Computed values

* TaW in Imma: DFT-r2SCAN entropy of lattice vibrations at 50 K 5.4 J/(mol K), entropy of lattice vibrations at 100 K 22.0 J/(mol K), entropy of lattice vibrations at 200 K 50.0 J/(mol K), entropy of lattice vibrations at 298 K 68.6 J/(mol K), entropy of lattice vibrations at 600 K 102.6 J/(mol K), entropy of lattice vibrations at 1000 K 127.8 J/(mol K)
* HgP2 in Pna21, orthorhombic: DFT-r2SCAN entropy of lattice vibrations at 50 K 19.5 J/(mol K), entropy of lattice vibrations at 100 K 40.8 J/(mol K), entropy of lattice vibrations at 200 K 74.4 J/(mol K), entropy of lattice vibrations at 298 K 99.3 J/(mol K), entropy of lattice vibrations at 600 K 148.2 J/(mol K), entropy of lattice vibrations at 1000 K 185.7 J/(mol K)
* AgYSrSe3 in P21/m, monoclinic: r2SCAN+rVV10 entropy of lattice vibrations at 50 K 34.2 J/(mol K), entropy of lattice vibrations at 100 K 96.6 J/(mol K), entropy of lattice vibrations at 200 K 185.4 J/(mol K), entropy of lattice vibrations at 298 K 242.4 J/(mol K), entropy of lattice vibrations at 600 K 345.0 J/(mol K), entropy of lattice vibrations at 1000 K 421.2 J/(mol K)
* VRbP2S7 in C2, monoclinic: r2SCAN+rVV10 entropy of lattice vibrations at 50 K 46 J/(mol K), entropy of lattice vibrations at 100 K 116 J/(mol K), entropy of lattice vibrations at 200 K 232 J/(mol K), entropy of lattice vibrations at 298 K 320 J/(mol K), entropy of lattice vibrations at 600 K 496 J/(mol K), entropy of lattice vibrations at 1000 K 632 J/(mol K)
* Ce3B2O6Cl3 in P63/m, hexagonal: r2SCAN+U entropy of lattice vibrations at 50 K 34 J/(mol K), entropy of lattice vibrations at 100 K 108 J/(mol K), entropy of lattice vibrations at 200 K 239 J/(mol K), entropy of lattice vibrations at 298 K 336 J/(mol K), entropy of lattice vibrations at 600 K 538 J/(mol K), entropy of lattice vibrations at 1000 K 704 J/(mol K)
* ordered Mg0.5Zn0.5S in Pna21, orthorhombic: DFT-r2SCAN entropy of lattice vibrations at 50 K 4.8 J/(mol K), entropy of lattice vibrations at 100 K 16.2 J/(mol K), entropy of lattice vibrations at 200 K 38.0 J/(mol K), entropy of lattice vibrations at 298 K 54.8 J/(mol K), entropy of lattice vibrations at 600 K 87.6 J/(mol K), entropy of lattice vibrations at 1000 K 112.6 J/(mol K)
* W2SmTlO8 in C2/c, monoclinic: DFT-r2SCAN entropy of lattice vibrations at 50 K 36 J/(mol K), entropy of lattice vibrations at 100 K 94 J/(mol K), entropy of lattice vibrations at 200 K 198 J/(mol K), entropy of lattice vibrations at 298 K 281 J/(mol K), entropy of lattice vibrations at 600 K 460 J/(mol K), entropy of lattice vibrations at 1000 K 605 J/(mol K)
* ordered Sn0.5Ge0.5Se in Pmn21, orthorhombic: r2SCAN+rVV10 entropy of lattice vibrations at 50 K 15.0 J/(mol K), entropy of lattice vibrations at 100 K 36.6 J/(mol K), entropy of lattice vibrations at 200 K 66.4 J/(mol K), entropy of lattice vibrations at 298 K 85.2 J/(mol K), entropy of lattice vibrations at 600 K 119.6 J/(mol K), entropy of lattice vibrations at 1000 K 145.0 J/(mol K)